DFT results

According to r²SCAN+DMFT at 600 K with a fixed double counting, paramagnetic, tetragonal ScFeC (space group P4_2/mmc, tetragonal) (double counting: fixed, bands: r2scan, kelvin: 600) has a paramagnet's gap by DMFT of 0.0 eV, a paramagnet's largest lasting local moment along one axis by DMFT of 0.70 μB and a largest instantaneous local moment along one axis by DMFT of 1.84 μB. At the r²SCAN+U level, Cs2KMnF6 (space group I4/mmm) shows a bulk over shear modulus of 2.11, a longitudinal sound speed of 3.86 km/s, a transverse sound speed of 2.08 km/s, a mean sound speed of 2.32 km/s, a Debye temperature of 262 K and a minimum lattice thermal conductivity of 0.64 W/(m K). According to DFT (r2SCAN), Ta3NbC4 (space group Pm-3m) has a density of 12.74 g/cm³, an energy above competing phases of 10 meV/atom, a cohesive energy of 8.27 eV/atom and a states at Fermi level of 0.32 per eV per atom. At the hybrid DFT (HSE06) level, a C–Zn defect pair (C(i)–Zn(Si)) in c-Si (remark: Zn_Si–C_i can rearrange into a lower defect) shows a net spin moment (charge -1) of 1 μB and a net spin moment (charge -2) of 0 μB. At the DFT (r2SCAN) level, rhombohedral TaWMoAs3 (space group R3, rhombohedral) (on the lattice of TaWMoP3) (remark: without LO-TO splitting) shows a highest zone-center phonon of 340 cm-1. At the DFT (r2SCAN) level, monoclinic LaIrAuSn2 (space group P2_1/m, monoclinic) shows a states at the Fermi level per eV per atom of its element (La 5d) of 0.70, a states at the Fermi level per eV per atom of its element (La 4f) of 0.11, a states at the Fermi level per eV per atom of its element (Ir 5d) of 0.48, a states at the Fermi level per eV per atom of its element (Au 5d) of 0.094, a states at the Fermi level per eV per atom of its element (Sn 5s) of 0.034 and a states at the Fermi level per eV per atom of its element (Sn 5p) of 0.39. At the DFT (r2SCAN) level, orthorhombic YRuO3 (space group Pnma, orthorhombic) shows a gap slope with pressure of -5.8 meV/GPa, a calculated gap slope with log volume of 1.15 eV, a calculated least direct gap slope with log volume of 1.18 eV, a log moment slope with log volume of 0.52 and a hydrostatic bulk modulus of 197 GPa. According to DFT (r2SCAN), Sr2YPd4Ge3 (space group P-4m2) has an elastic constant (C11) of 128 GPa, an elastic constant (C12) of 49.8 GPa, an elastic constant (C13) of 73.7 GPa, an elastic constant (C33) of 120 GPa, an elastic constant (C44) of 27.6 GPa and an elastic constant (C66) of 36.2 GPa. At the r²SCAN+rVV10 level, Tl4MgCl6 (space group R-3c) shows a field gradient Vzz (Mg) of -0.006 ×10²¹ V/m², a field gradient's asymmetry (Mg) of 0.00, a quadrupole coupling size (Mg) of 0.028 MHz, a highest NQR line (Mg) of 0.008 MHz, a field gradient Vzz (Cl) of 2.60 ×10²¹ V/m² and a field gradient's asymmetry (Cl) of 0.57. At the DFT (PBEsol) level, tetragonal CdCu2ZnO4 (space group P-42m, tetragonal) shows a bulk modulus of 121 GPa. At the DFT (r2SCAN) level, LaAg2BiO2S2 (space group P4mm) shows a quadrupole coupling size (O) of 3.48 MHz and a highest NQR line (O) of 0.948 MHz. According to DFT (r2SCAN), Sr3(AsO4)2 (space group R-3m) (remark: has imaginary modes; without LO-TO splitting) has a highest zone-center phonon of 876 cm-1.